Computed values

Ho2Rh3Sn5 [Cmc2_1, No. 36] / r2SCAN / mean Bader basin volume (Ho): 16.7 Å³ / mean Bader basin volume (Rh): 21.8 Å³ / mean Bader basin volume (Sn): 21.9 Å³